{"compound": "moganite (SiO2)", "space_group": "C2/c", "method": "PBEsol", "unit cell volume [Å³]": 469.1, "number of formula units Z": 12, "volume per atom [Å³]": 13.03}
{"compound": "MoNbS3Se", "space_group": "P3m1", "method": "rev-vdW-DF2", "unit cell volume (6 atoms) [Å³]": 114.9}
{"compound": "LiNbO3-type MgGeO3", "method": "r2SCAN", "unit cell volume (hexagonal axes, 30 atoms) [Å³]": 283.5}
{"compound": "Rh2MnTa", "space_group": "P4/mmm", "method": "r2SCAN", "unit cell volume (12 atoms) [Å³]": 179.1}